Simulation summary

MoNb2Hf [P4/mmm, tetragonal] by r2SCAN meta-GGA -> unscreened plasma energy of free electrons 6.22 eV, least unscreened plasma energy over polarisations 5.37 eV, lowest plasmon 13.23 eV, plasmonic quality −ε1/ε2 at 633 nm 0.10, sunlight absorbed by an opaque piece 35 %, daylight through a 10 nm film 17 %
CuRh2Zr [P4/mmm, tetragonal] by r2SCAN meta-GGA -> unscreened plasma energy of free electrons 4.41 eV, least unscreened plasma energy over polarisations 3.84 eV, lowest plasmon 9.70 eV, sunlight absorbed by an opaque piece 44 %, daylight through a 10 nm film 11 %, width of hyperbolic range 0.00 eV
Ga6Ru5Sc [Immm, orthorhombic] by r2SCAN meta-GGA -> unscreened plasma energy of free electrons 3.61 eV, least unscreened plasma energy over polarisations 2.98 eV, lowest plasmon 19.47 eV, sunlight absorbed by an opaque piece 45 %, daylight through a 10 nm film 26 %, width of hyperbolic range 0.00 eV
ordered Ir2ZnSn0.5Ge0.5 [P4/mmm, tetragonal] by r2SCAN meta-GGA -> unscreened plasma energy of free electrons 6.39 eV, least unscreened plasma energy over polarisations 5.87 eV, lowest plasmon 20.00 eV, plasmonic quality −ε1/ε2 at 633 nm 0.02, sunlight absorbed by an opaque piece 42 %, daylight through a 10 nm film 34 %
Al8Rh4Y [I4/mmm, tetragonal] by r2SCAN meta-GGA -> unscreened plasma energy of free electrons 3.95 eV, least unscreened plasma energy over polarisations 3.60 eV, lowest plasmon 18.21 eV, plasmonic quality −ε1/ε2 at 633 nm 0.85, sunlight absorbed by an opaque piece 36 %, daylight through a 10 nm film 43 %
Nb4PtC2 [Cmcm] by r2SCAN meta-GGA -> unscreened plasma energy of free electrons 3.04 eV, least unscreened plasma energy over polarisations 2.05 eV, lowest plasmon 21.40 eV, plasmonic quality −ε1/ε2 at 633 nm 0.11, sunlight absorbed by an opaque piece 40 %, daylight through a 10 nm film 23 %
Ni3RuSi2 [Pmc21] by r2SCAN meta-GGA -> unscreened plasma energy of free electrons 1.76 eV, least unscreened plasma energy over polarisations 1.68 eV, lowest plasmon 21.84 eV, sunlight absorbed by an opaque piece 46 %, daylight through a 10 nm film 24 %, width of hyperbolic range 0.00 eV
Y6As3P2Se [C2/m] by r2SCAN meta-GGA -> unscreened plasma energy of free electrons 3.36 eV, least unscreened plasma energy over polarisations 3.25 eV, lowest plasmon 1.00 eV, width of clear window above plasmon 0.45 eV, sunlight absorbed by an opaque piece 65 %, daylight through a 10 nm film 44 %
ZnCuZr4 [P4/mcc, tetragonal] by r2SCAN meta-GGA -> unscreened plasma energy of free electrons 2.70 eV, least unscreened plasma energy over polarisations 2.56 eV, lowest plasmon 16.05 eV, plasmonic quality −ε1/ε2 at 633 nm 0.39, sunlight absorbed by an opaque piece 35 %, daylight through a 10 nm film 23 %
Pt3RhSr2 [R-3m, rhombohedral] by r2SCAN meta-GGA -> unscreened plasma energy of free electrons 4.01 eV, lowest plasmon 22.06 eV, plasmonic quality −ε1/ε2 at 633 nm 0.49, sunlight absorbed by an opaque piece 38 %, daylight through a 10 nm film 26 %, width of hyperbolic range 0.00 eV
CrFeN2 [I-42d, tetragonal] by r2SCAN meta-GGA -> unscreened plasma energy of free electrons 2.33 eV, least unscreened plasma energy over polarisations 2.11 eV, lowest plasmon 10.32 eV, sunlight absorbed by an opaque piece 57 %, daylight through a 10 nm film 34 %, width of hyperbolic range 0.00 eV
AlB2-type uranium diboride by r2SCAN meta-GGA -> unscreened plasma energy of free electrons 4.79 eV, least unscreened plasma energy over polarisations 4.42 eV, lowest plasmon 18.67 eV, plasmonic quality −ε1/ε2 at 633 nm 0.09, sunlight absorbed by an opaque piece 38 %, daylight through a 10 nm film 14 %